Computed values

[r²SCAN+U] ilmenite-type CoTiO₃ (remark: the highest of several in any direction; with HSE06's ε∞): ωLO(q → 0) = 774 1/cm